Computed values

| Compound | Symmetry | Functional | Remark | Formation energy [eV per atom] | measured |
|---|---|---|---|---|---|
| Mo2Al | Fmmm | PET-MAD-S 1.6 (machine-learned potential) | - | -0.10 | - |
| thallium cadmium zinc chloride (Tl24CdZn7Cl40) | I-4m2 | HSEsol | - | -1.14 | - |
| intermetallic Ta2V3Mn | R-3m | r2SCAN+rVV10 | - | -0.20 | - |
| C9H14N3O10S3Tb | P-1 | r2SCAN+rVV10 | - | -0.81 | - |
| Na6LiSc14As7S14 | R3 | r2SCAN+rVV10 | - | -1.85 | - |
| intermetallic Nb4Ru2NiAl9 | P4mm | optB86b-vdW | doubtful: it includes the strain energy of another functional's geometry | -0.30 | - |
| tin oxide (SnO2) | Pbca | r2SCAN+rVV10 | - | -1.89 | SnO2 (rutile, P42/mnm): formation enthalpy = -138.8 kcal/mol, or -2.006 eV/atom |
| Ti2InN MAX phase | - | r2SCAN+rVV10 | - | -1.26 | - |
| NaTh2B3N6 | C2/c | PBEsol | - | -1.31 | - |
| intermetallic Cr5PtPdNi3 | Amm2 | r2SCAN | doubtful | -0.07 | - |
| hafnium niobium nitride (HfNbN2) | R-3m | r2SCAN | - | -1.53 | - |
| K5InO2S | P4/mmm | SCAN+rVV10 | - | -1.16 | - |